Ir8Sr3NaKSi8 [I4mm, tetragonal] was studied in r2SCAN+rVV10, where its unit cell volume (42 atoms) equals 785.4 Å³.
oP10-iron tetraboride was studied in r²SCAN, where its cell volume equals 71.10 Å³ and its number of formula units Z equals 2.
Within rev-vdW-DF2, NdIrCl [R-3m] is found to have a cell volume V (hexagonal axes) of 458.6 Å³ and a number of atoms in the cell of 18.
Within r²SCAN, Fr2MnI2Cl4 [I4/mmm] is found to have a unit-cell volume (Z = 2) of 626.7 Å³ and a volume per atom of 34.82 Å³.
CoZrHfSi2 [I-4m2, tetragonal] was studied in GGA-PBEsol, where its volume of the conventional unit cell equals 162.0 Å³ and its number of formula units Z equals 2.
Within r²SCAN, LiDy4Se5 [I4/m] is found to have a volume of the unit cell (20 atoms) of 463.4 Å³ and a volume per atom of 23.17 Å³.
LiTe2Cl3 [C2/m] was studied in r2SCAN+D4, where its volume of the unit cell (Z = 4) equals 646.8 Å³ and its volume per atom equals 26.95 Å³.
Within r2SCAN+rVV10, Cd3Hg2CaF12 [Pmm2, orthorhombic] is found to have a unit cell volume of 239.9 Å³ and a number of formula units Z of 1.
Within r2SCAN+rVV10, rock-salt silver fluoride [Fm-3m, cubic] is found to have a unit cell volume of 116.6 Å³ and a number of formula units Z of 4.
Within r²SCAN, RbCs3Sb2F10 [Amm2, orthorhombic] is found to have a volume of the unit cell of 661.6 Å³ and a number of formula units Z of 2.
AuAgW10 [C2/m, monoclinic] was studied in r2SCAN-L, where its volume of the unit cell equals 392.7 Å³ and its number of atoms in the cell equals 24.
Within MACE-MPA-0 (machine-learned potential), ordered Zr0.2Ti0.8N [R-3m, rhombohedral] is found to have a cell volume (hexagonal axes, 30 atoms) of 302.6 Å³.
Ca2HgC3N6 [C2/m] was studied in r²SCAN, where its volume of the conventional unit cell equals 346.2 Å³ and its number of atoms in the cell equals 24.
VHfSb [I4/mmm, tetragonal] was studied in r²SCAN, where its volume of the conventional unit cell equals 230.1 Å³, its number of atoms in the cell equals 12 and its volume per atom equals 19.17 Å³.
Within GFN1-xTB (tight binding), B3SbN2As2 [P3m1, trigonal] is found to have a conventional cell volume of 96.95 Å³ and a number of formula units Z of 1.
Within PET-OMat-S (machine-learned potential), ZnCd2Mg3Te6 [P-4m2, tetragonal] is found to have a unit cell volume of 411.3 Å³, a number of atoms in the cell of 12 and a volume per atom of 34.28 Å³.
Within r²SCAN, CuPtTi2 [P21/m, monoclinic] is found to have a cell volume of 118.5 Å³ and a number of formula units Z of 2.
Within SOGGA, AlIn3P3As [R3m, rhombohedral] is found to have a conventional cell volume (hexagonal axes) of 587.8 Å³ and a number of formula units Z of 3.
Within r2SCAN+rVV10, C8H20N2NiO6 [P21/c, monoclinic] is found to have a unit-cell volume (74 atoms) of 595.7 Å³.
Sn4S4Te3Se [Pm] was studied in rev-vdW-DF2, where its unit cell volume equals 323.6 Å³ and its number of atoms in the cell equals 12.
GeSi2O6 [C222, orthorhombic] was studied in PET-OMAD-S (machine-learned potential), where its unit-cell volume equals 264.0 Å³ and its number of formula units Z equals 2.
Within r²SCAN, BiCsH [C2/m, monoclinic] is found to have a unit-cell volume of 449.4 Å³ and a number of formula units Z of 4.
Co3NiBaO8 [R-3m, rhombohedral] was studied in r²SCAN, where its conventional cell volume (hexagonal axes) equals 505.4 Å³ and its number of atoms in the cell equals 39.
CsF2 [I4/mmm, tetragonal] was studied in r2SCAN+SOC, where its cell volume V equals 126.6 Å³ and its number of formula units Z equals 2.
ZrAl2SrO6 [C2/c, monoclinic] was studied in r²SCAN, where its unit cell volume equals 513.6 Å³ and its number of formula units Z equals 4.
Zn5S3Se2 [Imm2] was studied in PET-MAD-S 1.6 (machine-learned potential), where its unit cell volume equals 416.1 Å³ and its number of formula units Z equals 2.
ScZr2Ni4Ge2Si2 [Immm] was studied in r²SCAN, where its unit cell volume equals 320.1 Å³ and its number of formula units Z equals 2.
Mg2CdZr [P4/mmm, tetragonal] was studied in GGA-PBEsol, where its unit cell volume (4 atoms) equals 83.25 Å³.
Al4PNS3 [P-6m2, hexagonal] was studied in r²SCAN, where its unit cell volume (Z = 1) equals 151.6 Å³ and its volume per atom equals 16.84 Å³.
Within r2SCAN+U, Fe23O25 [P-1, triclinic] is found to have a volume of the conventional unit cell (Z = 1) of 496.3 Å³.
Within GGA-PBEsol, BaLaNi2Bi2 [P-3m1] is found to have a cell volume (Z = 1) of 158.2 Å³.
Na4RaP2 [R-3m] was studied in HSE, where its unit cell volume (hexagonal axes, 21 atoms) equals 549.2 Å³ and its volume per atom equals 26.15 Å³.